Compound & Functional & Remark & Result \\
\hline
amorphous Si60P24B16 oxide & r2SCAN with HSE06's shift & a learned potential made the glass & theoretical Tauc-plot optical bandgap 7.829 eV; n(633 nm) 1.485 \\
amorphous Ge19Te54Se27 & r2SCAN with HSE06's shift & a learned potential made the glass; this method failed a lab check: Tauc gap, between like materials & theoretical Tauc-plot optical bandgap 0.935 eV \\